According to DFT-PBE, monoclinic HfZr<sub>3</sub>O<sub>8</sub> (C2/m) has a unit cell volume of 266.3 Å³ and a number of formula units Z of 2.